When Al2Ni [Fm-3m, cubic] is calculated with r2SCAN, the Γ-point frequency of the computational cell's topmost phonon branch is 334.6 1/cm.